B3N2As (space group I-4m2)
functional: PBEsol
Debye temperature from elastic constants: 1133 K